formula & symmetry & system & method & result \\
\hline
Ba(OH)I & Pnma, orthorhombic & conduction-band electrons & r²SCAN with spin–orbit coupling & Seebeck coefficient at 900 K (doping 1e+18 per cm³) -640 μV/K; Seebeck coefficient at 900 K (doping 1e+19 per cm³) -443 μV/K; Seebeck coefficient at 900 K (doping 1e+20 per cm³) -252 μV/K; Seebeck coefficient at 900 K (doping 1e+21 per cm³) -103 μV/K \\
KSrVO$_4$ & Pnma, orthorhombic & - & r²SCAN & hole mass (along b) 1.9 m_e; hole mass (along c) 2.1 m_e; hole mass (along a) 10 m_e \\
monolayer WTe$_2$ stacked on monolayer PtTe$_2$ & - & - & r²SCAN+rVV10 & binding energy 15.70 meV/Å²; spacing 3.856 Å; interface dipole -0.135 eV \\
As2S5 & Fdd2 & (100) surface, ending in AsS over S, from the bulk band edges & r²SCAN+rVV10 & surface ionization energy 6.66 eV \\
Ba$_3$Cu$_4$Sb$_4$ & C2/m, monoclinic & at 2 GPa & BEEF-vdW & density of states within about 0.4 eV of the Fermi level 0.241 states/eV per atom \\
BaSn2F6 & C2/c & - & r²SCAN & electrons per atom (filled shells, F 2p) 5.7; band centre from the valence band top (filled shells, F 2p) -4.13 eV \\
InO & I4/mmm, tetragonal & - & HSE06 & calculated band gap 1.68 eV \\
TlSrFCl$_2$ & P2$_1$/m, monoclinic & on the lattice of TlCdFCl2 & HSE06+BSE & binding energy of the lowest direct exciton 0.761 eV; refractive index at 589 nm with excitons 2.022 \\